Crystal & Space group & Method & Remark & Result \\
\hline
SrYZn2Si2 & P-3m1 & MACE-MPA-0 (machine-learned potential) & - & cell volume V 130.4 Å³; number of atoms in the cell 6; volume per atom 21.73 Å³ \\
NaCl-type PPr & - & PBE & - & cell volume V 201.0 Å³; number of formula units Z 4 \\
Au$_7$Co$_3$ & C2/m & MACE-MPA-0 (machine-learned potential) & - & cell volume V (20 atoms) 325.9 Å³; volume per atom 16.30 Å³ \\
K2PdBr3Cl & Amm2 & PBEsol & - & cell volume V (14 atoms) 445.6 Å³; volume per atom 31.83 Å³ \\
Sb$_3$Zr$_5$ & P6$_3$/mcm & r2SCAN & - & cell volume V (Z = 2) 361.3 Å³ \\
BiCeRh & Pnma & r2SCAN & - & cell volume V 287.2 Å³; number of formula units Z 4 \\
AgAsBa & P6$_3$/mmc & HSE06 & - & cell volume V 167.6 Å³; number of atoms in the cell 6; volume per atom 27.94 Å³ \\
pyrite-type GeN$_2$ & - & WC & - & cell volume V 103.2 Å³; number of atoms in the cell 12 \\
MgCd4Zn3Se8 & P3m1 & r2SCAN & - & cell volume V 419.2 Å³; number of atoms in the cell 16; volume per atom 26.20 Å³ \\
eta-AuSn$_4$ & Ccce & HSE06 & - & cell volume V (Z = 4) 507.3 Å³ \\
Mn$_4$P$_3$Si & Pm & r2SCAN & - & cell volume V 100.5 Å³; number of atoms in the cell 8 \\
Ca$_2$F$_{12}$Li$_2$NdY & P1 & r2SCAN0 & - & cell volume V 217.1 Å³; number of formula units Z 1 \\
F$_3$H$_6$La$_2$Y & R$\bar{3}$m & SevenNet-l3i5 (machine-learned potential) & - & cell volume V (hexagonal axes) 568.4 Å³; number of atoms in the cell 36; volume per atom 15.79 Å³ \\
O$_5$Ta$_2$ & C2/m & r2SCAN+rVV10 & - & cell volume V (14 atoms) 192.4 Å³ \\
RuTi$_3$Zn$_2$ & P4/mmm & PBEsol & - & cell volume V (Z = 1) 87.75 Å³ \\
BaSrZrMnO6 & Pmmm & PBE & not the ground state & cell volume V 131.8 Å³; number of atoms in the cell 10; volume per atom 13.18 Å³ \\
NOSbTh$_2$ & I$\bar{4}$m2 & MACE-MPA-0 (machine-learned potential) & - & cell volume V 209.3 Å³; number of formula units Z 2 \\
DyNi4In & F-43m & PBE & - & cell volume V 351.1 Å³; number of atoms in the cell 24 \\
AlB$_2$Re$_2$ & Cmmm & MACE-MPA-0 (machine-learned potential) & - & cell volume V 104.5 Å³; number of atoms in the cell 10 \\
AsBiHf$_2$ & R3m & r2SCAN & - & cell volume V (hexagonal axes, Z = 3) 269.2 Å³ \\
C10H20O2Si & P-1 & r2SCAN+rVV10 & - & cell volume V (Z = 2) 512.8 Å³; volume per atom 7.770 Å³ \\
Al$_8$TbY & Imm2 & r2SCAN & - & cell volume V (20 atoms) 376.1 Å³; volume per atom 18.80 Å³ \\
CuHS & P21 & r2SCAN+D4 & - & cell volume V (Z = 2) 84.96 Å³ \\
HgMg3S3Te & Cm & PBE+D3 & - & cell volume V 411.5 Å³; number of formula units Z 2 \\